{"formula": "Ti3CoNi2Si3", "sg": "P3m1", "xc": "DFT (r2SCAN)", "cell volume V [Å³]": 129.9, "number of formula units Z": 1}
{"formula": "SnPo", "sg": "F-43m", "xc": "PBEsol+SOC", "cell volume V (8 atoms) [Å³]": 376.5, "volume per atom [Å³]": 47.07}
{"formula": "β-pyrochlore CsOs2O6", "xc": "MS2", "cell volume [Å³]": 1045, "number of formula units Z": 8, "volume per atom [Å³]": 14.52}
{"formula": "hexagonal antimony", "sg": "P63/mmc, No. 194", "xc": "DFT-PBE", "conventional cell volume [Å³]": 60.44, "number of atoms in the cell": 2}
{"formula": "tetragonal ScAu2Sb", "sg": "I4/mmm, No. 139", "xc": "PET-MAD-S 1.6 (machine-learned potential)", "volume of the unit cell (Z = 2) [Å³]": 157.9}
{"formula": "Zr2InN", "sg": "P63/mmc", "xc": "PET-OMAD-S (machine-learned potential)", "conventional cell volume (8 atoms) [Å³]": 136.3}
{"formula": "tetragonal Ta3NbMo2", "sg": "P4/mmm, No. 123", "xc": "HISS+SOC", "unit cell volume [Å³]": 102.1, "number of atoms in the cell": 6}
{"formula": "cubic Co2AlGe", "sg": "Fm-3m, No. 225", "xc": "DFT (r2SCAN)", "volume of the conventional unit cell [Å³]": 184.0, "number of atoms in the cell": 16, "volume per atom [Å³]": 11.50}
{"formula": "orthorhombic NiZnAs2Te2", "sg": "Pmn21, No. 31", "xc": "PET-OMat-S (machine-learned potential)", "remark": "doubtful: it relaxed to a cell whose proportions differ from the given one's by over 8%", "cell volume V (Z = 2) [Å³]": 313.4}
{"formula": "L12 Ag3Mg", "sg": "Pm-3m", "xc": "DFT (LDA)", "cell volume (4 atoms) [Å³]": 65.20, "volume per atom [Å³]": 16.30}
{"formula": "Ta3VC4", "sg": "Pm-3m", "xc": "PET-OMat-S (machine-learned potential)", "unit cell volume (8 atoms) [Å³]": 86.40, "volume per atom [Å³]": 10.80}
{"formula": "tetragonal SrZn2Ge2", "sg": "I4/mmm, No. 139", "xc": "DFT (r2SCAN)", "unit cell volume [Å³]": 202.9, "number of formula units Z": 2, "volume per atom [Å³]": 20.29}
{"formula": "tetragonal Eu4Sb2O", "sg": "I4/mmm, No. 139", "xc": "MACE-MPA-0 (machine-learned potential)", "cell volume V [Å³]": 405.4, "number of formula units Z": 2, "volume per atom [Å³]": 28.96}
{"formula": "cubic Lu6Zr26C31", "sg": "Pm-3m, No. 221", "xc": "DFT (r2SCAN)", "cell volume V (63 atoms) [Å³]": 850.5}
{"formula": "tetragonal Ta3Tl", "sg": "P4/mmm, No. 123", "xc": "DFT-PBEsol", "volume of the conventional unit cell [Å³]": 74.43, "number of formula units Z": 1}
{"formula": "hexagonal LaFI2", "sg": "P63/mmc, No. 194", "xc": "SevenNet-l3i5+D3(BJ) (machine-learned potential)", "cell volume (8 atoms) [Å³]": 241.6, "volume per atom [Å³]": 30.20}
{"formula": "trigonal MgCdNF", "sg": "P3m1, No. 156", "xc": "SevenNet-0 (machine-learned potential)", "cell volume V (Z = 1) [Å³]": 63.32, "volume per atom [Å³]": 15.83}
{"formula": "monoclinic Lu2NiMnO6", "sg": "P21/c, No. 14", "xc": "r²SCAN+U", "conventional cell volume [Å³]": 210.6, "number of formula units Z": 2}
{"formula": "4H-germanium", "xc": "Tersoff (force field)", "volume of the conventional unit cell [Å³]": 181.0, "number of atoms in the cell": 8, "volume per atom [Å³]": 22.62}
{"formula": "tetragonal LuU4O4S5", "sg": "I4/mmm, No. 139", "xc": "DFT (r2SCAN)", "unit cell volume [Å³]": 504.8, "number of formula units Z": 2}
{"formula": "hexagonal Ti3Fe3GeAs2", "sg": "P-62m, No. 189", "xc": "DFT (r2SCAN)", "cell volume V (Z = 1) [Å³]": 125.9}
{"formula": "rhombohedral indium monotelluride", "sg": "R3m, No. 160", "xc": "r²SCAN+D3(BJ)", "cell volume (hexagonal axes) [Å³]": 431.5, "number of formula units Z": 6, "volume per atom [Å³]": 35.96}
{"formula": "monoclinic Ba2Cu2Cd2Te5", "sg": "C2/m, No. 12", "xc": "PBEsol+D3(BJ)", "remark": "doubtful: it relaxed to a cell whose proportions differ from the given one's by over 8%", "unit cell volume [Å³]": 612.5, "number of atoms in the cell": 22, "volume per atom [Å³]": 27.84}
{"formula": "orthorhombic AgMg4Zn", "sg": "Cmmm, No. 65", "xc": "DFT-PBEsol", "volume of the conventional unit cell (12 atoms) [Å³]": 230.1, "volume per atom [Å³]": 19.18}